At the r2SCAN level, ZrNbAs in I4/mmm shows a Zr 4d PDOS at EF (states/eV/Zr atom) of 0.70, a Nb 4d PDOS at EF (states/eV/Nb atom) of 0.59, an As 4s PDOS at EF (states/eV/As atom) of 0.012 and an As 4p PDOS at EF (states/eV/As atom) of 0.088.
At the HSE06 level, Bi3GaO6 in Cmc21 shows an electronic contribution to the dielectric constant of 5.27, an optical refractive index of 2.30, a n_max − n_min of 0.073, a reflectance in the transparent region below the gap of 0.155 and an electronic polarizability αe of 21.6 Å³ per formula unit.
At the r2SCAN level, rhombohedral Cs2U3RuO12 in R-3m, No. 166 shows a magnitude of CQ(Ru) of 93.7 MHz and a max. NQR freq. (Ru) of 28.1 MHz.
At the r2SCAN level, the (100) surface of Sc3S4 in I4/mmm shows an E_surf of 0.52 J/m².
At the PBEsol+DMFT at 600 K, paramagnetic level, tetragonal Ba5LaRu2Nb8O30 in P4/m, No. 83 (double counting: following, bands: pbesol, kelvin: 600) shows an Eg (DMFT, paramagnetic) of 0.0 eV, a DMFT mass enhancement 1/Z of 1.56, a γ per formula unit (DMFT) of 13.9 mJ/(mol K²), a largest long-lived local moment of the paramagnet along a single axis from dynamical mean-field theory of 0.44 μB and a maximum root-mean-square z component of the instantaneous local moment in DMFT of 1.49 μB.
At the r2SCAN level, SrPd2Al3 in P6/mmm shows a mean Sr Bader volume of 17.8 Å^3, a mean Pd Bader volume of 27.8 Å^3 and a mean Al Bader volume of 13.1 Å^3.
At the r2SCAN level, CrRuSi2 in P21 shows a largest local moment of 1.79 μB, a μ_0M_s of 0.00 T, an absolute DOS spin polarization at EF of 0.00 % and an energy by which FM order is favored over the best competing order of -5 meV per magnetic atom.
According to r2SCAN+rVV10, RuO4 in P-43n has a K/G of 1.41, a P-wave velocity VP of 2.95 km/s, a transverse sound velocity of 1.78 km/s, an average sound velocity of 1.97 km/s, a Debye temperature of 241 K and a lower limit of lattice thermal conductivity of 0.61 W m⁻¹ K⁻¹.
According to r2SCAN, cubic Mg3NF3 in Pm-3m, No. 221 has a mean polar LO phonon energy of 73 meV.
According to r2SCAN+U, monoclinic Mn3Ga2O8 in C2/m, No. 12 has an average partial charge on manganese by Bader partitioning of 1.90 e, an average partial charge on gallium by Bader partitioning of 1.99 e and an average partial charge on oxygen by Bader partitioning of -1.21 e.
According to r2SCAN, trigonal LaYZn2Ga2 in P-3m1, No. 164 has an E_form of -0.65 eV atom⁻¹.
At the r2SCAN+rVV10 level, orthorhombic AuSn2Bi in Cmcm, No. 63 shows a R at λ = 450 nm of 73 %, a R at λ = 550 nm of 76 %, a R at λ = 633 nm of 74 % and a R at λ = 650 nm of 74 %.
At the r2SCAN level, triclinic Tl2PbCuF6 in P-1, No. 2 shows a hull distance of 47 meV atom⁻¹, an energy of cohesion of 3.67 eV atom⁻¹, a theoretical density of 7.67 g/cm3 and an E_form (SOC) of -1.983 eV atom⁻¹.
According to HSE06 + spin-orbit coupling, electrons in the conduction band of 3R-WSe2 in R3m, No. 160 has a maximum S²σ/τ at room temperature for abs(S) ≥ 100 μV/K of 8.4 ×10¹⁰ W/(m K² s).
According to r2SCAN, NbNiGe in I4/mmm has an E_form of -0.48 eV atom⁻¹.
According to r2SCAN, hexagonal Y3IrIn3Si2 in P-62m, No. 189 has a closest In–Si contact distance of 2.77 Å, a closest Ir–In contact distance of 2.79 Å and a closest Y–Ir contact distance of 2.93 Å.